| formula | symmetry | system | theory | result |
|---|---|---|---|---|
| Y2C2HCl | C2/m | - | r²SCAN+rVV10 | enthalpy of formation -1.08 eV atom⁻¹ |
| alpha-PbO | P4/nmm | sheet, 2-layer stack | LDA | energy of cleavage 0.33 J/m² |
| Fe8Zr3Sc | R3m | - | r2SCAN | square root of the Fermi-surface average of v_F² 3.47 10⁵ m/s; majority-minus-minority spin difference in the squared Drude plasma frequency Δ(ω_p²) 1.9 eV² |
| CdGeCl6 | R3 | sheet, 2-layer stack | SevenNet-l3i5+D3(BJ) (machine-learned potential) | energy of cleavage 0.17 J/m² |
| U6Co6Ni3B4 | P6/mmm | - | r2SCAN | volume 12.9 A^3/atom |
| Tl2K | Fd-3m | - | r2SCAN | enthalpy of formation -0.12 eV atom⁻¹ |
| Cs2GeBrCl3 | Aem2 | - | r²SCAN+rVV10 | volume 35.0 A^3/atom |
| MoSTe | - | sheet, two layers, turned 180°, S over Mo | PBE+D3(BJ) | bilayer E_bind per unit area 0.583 J/m² |